DFT results

Pt2HfAl (space group P63/mmc); r2SCAN+rVV10; unit cell volume: 134.2 Å³; number of formula units Z: 2; volume per atom: 16.78 Å³
GeO8Zr3 (space group Pmmm, #47); r2SCAN+D3(BJ); unit cell volume: 143.8 Å³; number of formula units Z: 1
GaNiV (space group P6_3/mmc, #194); PBEsol; cell volume V (6 atoms): 74.05 Å³
Ag3BiGa2Se6 (space group I-4, #82); HSE06; conventional cell volume (48 atoms): 1315 Å³
Cu4Al4TeSe3S4 (space group P1); PET-MAD-S 1.6+D3(BJ) (machine-learned potential); unit cell volume: 323.2 Å³; number of atoms in the cell: 16
In3Ti13 (space group Amm2, #38); r²SCAN; unit-cell volume: 584.0 Å³; number of formula units Z: 2
Al4GaN2P3 (space group I-4m2, #119); TM; unit cell volume (Z = 2): 311.2 Å³; volume per atom: 15.56 Å³
Sc4HfAl5 (space group P4/mmm); r²SCAN; unit-cell volume: 191.8 Å³; number of formula units Z: 1
AsRb2Te3 (space group P-1, #2); r2SCAN+rVV10; volume of the unit cell (Z = 2): 477.0 Å³
Rb2Sb3Te6 (space group C2/m); r2SCAN+rVV10; volume of the unit cell (Z = 2): 846.3 Å³
Ir2B (space group P63/mmc); r²SCAN; unit cell volume (Z = 2): 71.04 Å³; volume per atom: 11.84 Å³
AuMg2Ni (space group P4/mmm, #123); LDA; conventional cell volume: 59.85 Å³; number of atoms in the cell: 4
Nb2O6Ti (space group P4_2/mnm, #136); r2SCAN+U+rVV10; volume of the unit cell (18 atoms): 203.2 Å³
zinc-blende BP (space group F-43m); PBEsol; cell volume V (8 atoms): 92.61 Å³
hexagonal close-packed osmium; PBE; volume of the unit cell (2 atoms): 28.53 Å³
MgO10Sr4Ti3 (space group I-4m2, #119); PBEsol; unit cell volume: 467.5 Å³; number of atoms in the cell: 36
titanite-type CaSi2O5 (space group C2/c); revPBE; volume of the conventional unit cell: 338.2 Å³; number of formula units Z: 4; volume per atom: 10.57 Å³
CdAt2 (space group R-3m); rVV10; unit cell volume (hexagonal axes, Z = 3): 357.1 Å³
CdHg2In (space group C222, #21); r²SCAN; cell volume (Z = 2): 201.6 Å³
Ag2Bi3In (space group Amm2, #38); r²SCAN; cell volume V (Z = 2): 319.9 Å³
WPt5 (space group P-62m); HSE06; unit cell volume (6 atoms): 90.62 Å³
gamma-GeTe (space group Pnma); rev-vdW-DF2; cell volume V (Z = 4): 216.2 Å³; volume per atom: 27.03 Å³
HLaSeTe (space group Pm, #6); HSE06; unit cell volume: 220.2 Å³; number of atoms in the cell: 8
AlC3Ta4 MAX phase; r2SCAN-L; unit-cell volume: 205.9 Å³; number of atoms in the cell: 16
SnGe (space group P63/mmc); GFN1-xTB (tight binding); volume of the unit cell: 85.34 Å³; number of formula units Z: 2
In2TaTi3 (space group P4/mmm, #123); r²SCAN; conventional cell volume: 111.2 Å³; number of atoms in the cell: 6
Mo2Te3S (space group Cm); rev-vdW-DF2; volume of the conventional unit cell: 567.5 Å³; number of formula units Z: 4
Sn5Ge7Si4 (space group P3m1); rSCAN; unit cell volume: 412.7 Å³; number of atoms in the cell: 16
PtRu (space group Pm-3m, #221); r2SCAN-L; unit cell volume (Z = 1): 30.15 Å³
Ca4PS2Cl (space group I4/mmm); SevenNet-0 (machine-learned potential); unit cell volume: 392.4 Å³; number of atoms in the cell: 16
POI2Br (space group C2/m); rev-vdW-DF2; unit cell volume: 662.8 Å³; number of formula units Z: 4
Al4Ca3Zn2 (space group P-62m, #189); PBEsol; conventional cell volume (Z = 1): 190.0 Å³